Calculated properties

monoclinic Pd3MgB in Cc
functional: r2SCAN meta-GGA
unit-cell volume (20 atoms): 278.6 Å³
volume per atom: 13.93 Å³

orthorhombic OsLiO4 in Cmmm
functional: r2SCAN meta-GGA
unit-cell volume: 129.2 Å³
number of formula units Z: 2
volume per atom: 10.77 Å³

trigonal ZrSe2O6 in P-3m1
functional: MACE-MPA-0+D3(BJ) (machine-learned potential)
unit-cell volume: 144.4 Å³
number of atoms in the cell: 9

monoclinic In5N3As2 in C2
functional: SG4
unit-cell volume: 391.1 Å³
number of formula units Z: 2
volume per atom: 19.55 Å³

trigonal ordered ZnS0.5Se0.5 in P3m1
functional: r2SCAN meta-GGA
unit-cell volume (4 atoms): 84.47 Å³

hexagonal Cu2Hf in P6/mmm
functional: r2SCAN meta-GGA
unit-cell volume (3 atoms): 44.37 Å³

monoclinic NiLiO2 in C2/m
functional: r2SCAN meta-GGA
unit-cell volume: 66.32 Å³
number of atoms in the cell: 8
volume per atom: 8.290 Å³

hexagonal CdC6I2 in P6_3mc
functional: r2SCAN+rVV10
unit-cell volume: 332.1 Å³
number of formula units Z: 2

NiAs-type CoSb in P6_3/mmc
functional: DFT (PBEsol)
unit-cell volume (Z = 2): 64.78 Å³

Pr3Os4Ge13 in Pm-3n
functional: r2SCAN meta-GGA
unit-cell volume (Z = 2): 766.4 Å³
volume per atom: 19.16 Å³

cubic AuAgAc2 in Fm-3m
functional: DFT (PBE)
unit-cell volume: 488.6 Å³
number of atoms in the cell: 16

Ni3ZnGa2 in P-6m2
functional: r2SCAN meta-GGA
unit-cell volume: 83.16 Å³
number of atoms in the cell: 6

orthorhombic Zn5CuY6 in Cmmm
functional: r2SCAN meta-GGA
unit-cell volume: 536.2 Å³
number of formula units Z: 2

trigonal La4Pb2Cl3 in P-3m1
functional: rev-vdW-DF2
unit-cell volume (Z = 1): 284.5 Å³

BaY2ZnO5 in Pnma
functional: HSE06 hybrid DFT
unit-cell volume: 496.1 Å³
number of formula units Z: 4
volume per atom: 13.78 Å³

trigonal Sn2Ti9Si2C6 in P-3m1
functional: r2SCAN meta-GGA
unit-cell volume: 249.3 Å³
number of formula units Z: 1

orthorhombic Cu4Pd in Immm
functional: PET-OMAD-S (machine-learned potential)
unit-cell volume (Z = 2): 120.3 Å³

orthorhombic CdLi2SiSe4 in Pmn2_1
functional: r2SCAN meta-GGA
unit-cell volume (16 atoms): 385.0 Å³

Au
functional: optB88-vdW
unit-cell volume (4 atoms): 73.15 Å³

monoclinic MnMg2B6 in C2/m
functional: DFT (PBE)
unit-cell volume (18 atoms): 161.0 Å³
volume per atom: 8.944 Å³

monoclinic Co2Sc3Ge4 in C2/m
functional: r2SCAN meta-GGA
unit-cell volume: 296.3 Å³
number of formula units Z: 2

monoclinic ZnPd2Ca2 in C2/m
functional: r2SCAN meta-GGA
unit-cell volume: 212.3 Å³
number of formula units Z: 2
volume per atom: 21.23 Å³

cubic CdNa7 in Fm-3m
functional: DFT (PBE)
unit-cell volume: 1072 Å³
number of atoms in the cell: 32
volume per atom: 33.50 Å³

L12 SnPt3
functional: PET-MAD-S 1.6 (machine-learned potential)
unit-cell volume (4 atoms): 64.86 Å³